Computed values

NO3Cl (Cmc21)
functional: rev-vdW-DF2
conventional cell volume (20 atoms): 326.6 Å³
volume per atom: 16.33 Å³

TlCuMn2Cl8 (P-3)
functional: r2SCAN+U+rVV10
volume of the conventional unit cell: 286.8 Å³
number of atoms in the cell: 12
volume per atom: 23.90 Å³

BaCdNi4O8 (Imm2)
functional: PBE+U
volume of the conventional unit cell (28 atoms): 384.2 Å³

LaAgO3 (Pm-3m)
functional: SevenNet-l3i5 (machine-learned potential)
volume of the conventional unit cell (5 atoms): 69.29 Å³
volume per atom: 13.86 Å³